formula & symmetry & method & result \\
\hline
bismuth niobium telluride BiNb$_{3}$Te$_{3}$ & P6$_{3}$/m & r2SCAN+rVV10 & plasma frequency 1.17 eV; rms Fermi velocity 1.97 ×10⁵ m/s; resistivity times mean free path 78.8 ×10⁻¹⁶ Ω m²; lowest plasma frequency 0.92 eV; highest plasma frequency 1.57 eV; resistivity times mean free path along best axis 46.5 ×10⁻¹⁶ Ω m² \\
Au5In2Al & Cm & DFT (r2SCAN) & width of hyperbolic range 0.00 eV; mean interband ε2 from 800 to 2500 nm 63 \\
AuCs$_{3}$HF & P2$_{1}$/m & r2SCAN+rVV10 shifted to the HSE06 gap & refractive index at long wavelengths 1.85; electronic permittivity 3.43; refractive index at 589 nm 1.95; birefringence at long wavelengths 0.047; birefringence at 589 nm 0.073; Abbe number 11 \\
RbLiHPO3 & C2 & r2SCAN+rVV10 & shear modulus 16 GPa; Young's modulus 42 GPa \\
lithium thallium plutonium chloride LiTlPuCl$_{5}$ & C2/c & r2SCAN+rVV10 & distance to the next valence band of its spin 0.00 eV; distance to the valence top of the other spin 1.77 eV \\
La2PdAu3Ge4 & P4mm & DFT (r2SCAN) & elastic constant (C11) 148 GPa; elastic constant (C12) 74.4 GPa; elastic constant (C13) 90.6 GPa; elastic constant (C33) 150 GPa; elastic constant (C44) 41.1 GPa; elastic constant (C66) 32.5 GPa \\
palladium platinum antimonide PdPt$_{6}$Sb$_{2}$ & Immm & DFT (r2SCAN) & nearest neighbours (Pt–Sb) 2.64 Å; nearest neighbours (Pd–Pt) 2.81 Å \\
potassium silver iridium bromide KAg$_{2}$IrBr$_{8}$ & P$\bar{1}$ & r2SCAN+rVV10 & energy of formation -0.59 eV per atom \\